First-principles data

At the r²SCAN+D3(BJ) level, Nb₂Se₄Te₂Zr in P3m1 shows a density of electronic states g(E) within roughly 0.2 eV on either side of the Fermi level of 0.590 states/eV per atom. At the r²SCAN level, a (110)-cut slab of Al₂FeMn (roughly 8 Å in thickness, outermost Al sites occupied by In) shows a density of electronic states g(E) within roughly 0.2 eV on either side of the Fermi level of 0.513 states/eV per atom, a spin polarisation near the Fermi level of -28.50 % and a max. atomic spin moment ms of 3.395 μB. At the HSE12 level, Ag₂LaSn₂ in I4/mmm shows a density of electronic states g(E) within roughly 0.2 eV on either side of the Fermi level of 0.201 states/eV per atom. At the r²SCAN+SOC level, the (010) surface of CaIr2B2 in Fddd (6.9 Å film) shows a density of electronic states g(E) within roughly 0.2 eV on either side of the Fermi level of 0.402 states/eV per atom. At the r²SCAN+D3(BJ)-ATM level, MgZnZr in P4/nmm (+1.5% shear deformation between [100] and [001]) shows a density of electronic states g(E) within roughly 0.2 eV on either side of the Fermi level of 0.513 states/eV per atom, a strain energy per atom of 0.898 meV per atom and a τ of 0.978 GPa. At the rVV10 level, CrGeO₃ in Pmma (ferromagnetically ordered) shows a density of electronic states g(E) within roughly 0.2 eV on either side of the Fermi level of 0.322 states/eV per atom and a max. atomic spin moment ms of 3.416 μB. At the LAK level, NSnV₃ in Pm3̄m shows a density of electronic states g(E) within roughly 0.2 eV on either side of the Fermi level of 0.975 states/eV per atom. According to r²SCAN+rVV10, the (100) face of AlCa₆Zn in I4/mmm (5.3 Å slab) (remark: doubtful) has a density of electronic states g(E) within roughly 0.2 eV on either side of the Fermi level of 0.821 states/eV per atom. At the OFR2 level, Hf₂RuTi in P4/mmm ((001) in-plane biaxial strain of +1.5%) shows a density of electronic states g(E) within roughly 0.2 eV on either side of the Fermi level of 1.312 states/eV per atom, an average Fermi velocity of 2.884 10⁵ m/s and a half-trace of the in-plane stress tensor (compression negative) of 3.588 GPa. At the LDA level, CNTa₂ in P3m1 (-3% biaxial strain in (0001), no Poisson relaxation) shows a density of electronic states g(E) within roughly 0.2 eV on either side of the Fermi level of 0.550 states/eV per atom and an average Fermi velocity of 3.841 10⁵ m/s. At the HSEsol+SOC level, Hf2TaW2N5 in P3m1 (on the lattice of Ti2TaW2N5) shows a density of electronic states g(E) within roughly 0.2 eV on either side of the Fermi level of 0.211 states/eV per atom. At the LDA level, YbPd3B2 in P6/mmm (remark: doubtful: the average over energy may be far from the value at the Fermi level itself, and can even change the other way) shows a density of electronic states g(E) within roughly 0.2 eV on either side of the Fermi level of 1.703 states/eV per atom. At the PBEsol+SOC level, Cr₂GaInO₆ in Pm (cell parameters taken from Mo₂InGaO₆) shows a density of electronic states g(E) within roughly 0.2 eV on either side of the Fermi level of 0.328 states/eV per atom, a max. atomic spin moment ms of 2.915 μB and a magnitude of the largest atomic orbital magnetic moment of 0.042 μB. At the PBEsol level, Cr₃IrZr₂ in R3̄m shows a density of electronic states g(E) within roughly 0.2 eV on either side of the Fermi level of 1.010 states/eV per atom, a Voigt–Reuss–Hill shear modulus of 66.86 GPa, a Young's modulus (Voigt–Reuss–Hill average) of 181.9 GPa, an elastic stiffness constant C11 of 294.2 GPa, an elastic stiffness constant C12 of 180.7 GPa and an elastic stiffness constant C13 of 165.9 GPa. According to LDA, MoSi2-type PdTi₂ in I4/mmm (uniaxial strain ε = -1.5% along [100]) has a density of electronic states g(E) within roughly 0.2 eV on either side of the Fermi level of 0.631 states/eV per atom, an average Fermi velocity of 4.069 10⁵ m/s, a strain energy per atom of 1.915 meV per atom and a σ_uniaxial (tensile > 0) of -2.468 GPa. At the PBEsol level, GeLaPt in P6₃/mmc shows a density of electronic states g(E) within roughly 0.2 eV on either side of the Fermi level of 0.961 states/eV per atom, an intraband plasma frequency ωp (isotropic average) of 4.247 eV, an ωp (basal plane) of 4.414 eV, a c-axis unscreened plasma energy of 3.893 eV, an orientation-averaged ρλ product of 11.49 10⁻¹⁶ Ω m² and a ρλ figure of merit for basal-plane transport of 12.18 10⁻¹⁶ Ω m². At the HSE06 level, CdGa₂ in I4/mmm (cell parameters taken from InGa₂) (remark: doubtful: it relaxed to a cell whose proportions differ from the given one's by over 8%) shows a density of electronic states g(E) within roughly 0.2 eV on either side of the Fermi level of 0.390 states/eV per atom, an average Fermi velocity of 11.79 10⁵ m/s, a Voigt–Reuss–Hill shear modulus of 5.69 GPa, a Young's modulus (Voigt–Reuss–Hill average) of 16.21 GPa, an elastic stiffness constant C11 of 43.86 GPa and an elastic stiffness constant C12 of 22.78 GPa. According to LDA, YV2Ge2 in I4/mmm has a density of electronic states g(E) within roughly 0.2 eV on either side of the Fermi level of 0.384 states/eV per atom. According to WC, NTi₃ in P6₃22 (remark: doubtful: the average over energy may be far from the value at the Fermi level itself, and can even change the other way) has a density of electronic states g(E) within roughly 0.2 eV on either side of the Fermi level of 0.586 states/eV per atom. According to PBEsol+SOC, CrIr₇ in Fm3̄m has a density of electronic states g(E) within roughly 0.2 eV on either side of the Fermi level of 0.912 states/eV per atom, a max. atomic spin moment ms of 1.806 μB and a magnitude of the largest atomic orbital magnetic moment of 0.069 μB. At the r²SCAN level, Al₅Cu₂Ru₃ in P2/m (remark: doubtful) shows a density of electronic states g(E) within roughly 0.2 eV on either side of the Fermi level of 0.268 states/eV per atom. At the PBEsol level, AlGe₂Zr₆ in P6̄2m (remark: doubtful: the average over energy may be far from the value at the Fermi level itself, and can even change the other way) shows a density of electronic states g(E) within roughly 0.2 eV on either side of the Fermi level of 1.118 states/eV per atom. At the AM05 level, Ba₂Sr₂Zn in I4/mmm (uniaxial strain ε = +1.5% along [100]) shows a density of electronic states g(E) within roughly 0.2 eV on either side of the Fermi level of 0.954 states/eV per atom, a strain energy per atom of 0.386 meV per atom and a σ_uniaxial (tensile > 0) of 0.317 GPa. According to PBEsol, Au₄Mo in R3̄m has a density of electronic states g(E) within roughly 0.2 eV on either side of the Fermi level of 0.566 states/eV per atom.